| Compound | Space group | System | Theory | Remark | Result |
|---|---|---|---|---|---|
| cubic CsSnCl3 | Pm-3m | electrons | HSE06 + SOC | - | Seebeck coefficient at room temperature and a carrier concentration of 1e+18 cm⁻³ -271 μV/K; Seebeck coefficient at room temperature and a carrier concentration of 1e+19 cm⁻³ -116 μV/K; Seebeck coefficient at room temperature and a carrier concentration of 1e+20 cm⁻³ -51 μV/K |
| tetragonal GaPdCaGe2 | I4mm, No. 107 | - | r2SCAN | metallic, and in good metals electrons carry most of the heat | bulk-to-shear modulus ratio 3.30; longitudinal speed of sound 4.32 km s⁻¹; transverse elastic wave velocity v_t 2.01 km s⁻¹; v_m 2.26 km s⁻¹; T_D 249 K; minimum lattice thermal conductivity 0.64 W/mK |
| tetragonal CoTa4P | I422, No. 97 | Te_P, 1 out of 4 | PBEsol | - | substitutional energy 3.50 eV |
| orthorhombic Sn3Mg5Ba2 | Ibam, No. 72 | - | r2SCAN | - | ΔH_f -0.46 eV per atom |